DFT results

crystal & space group & system & lab value & method & result \\
\hline
Co3Si (cobalt silicide) & #194 & double counting: fixed, kelvin: 600 & Co3Si (phase not stated): band gap 0 eV (metallic, no gap) & PBEsol+DMFT at 600 K with a fixed double counting, paramagnetic & calculated paramagnetic-phase band gap from dynamical mean-field theory 0.0 eV; mass enhancement m*/m from DFT+DMFT 1.7; Sommerfeld constant per formula unit calculated within DMFT 22.9 mJ/(mol K²); largest screened local moment along one axis from paramagnetic DMFT 0.4 μB; largest unscreened (instantaneous) local moment along one axis within DMFT 1.46 μB \\
BaCaP (barium calcium phosphide) & #62 & - & - & DFT-LDA & cell volume per atom 33.4 Å³/atom \\
Hg2UO4 (mercury uranium oxide) & #12 & - & - & r²SCAN+rVV10 & modulus of elasticity in shear 31 GPa; Young modulus 84 GPa \\
Ba-Pt-In compound Ba2Pt2In & #15 & - & - & r²SCAN & cell volume per atom 27.6 Å³/atom \\